Simulation summary

1. Mg3Sn3S2Te4 (P4mm): MACE-MPA-0 (machine-learned potential) volume of the conventional unit cell (12 atoms) 333.3 Å³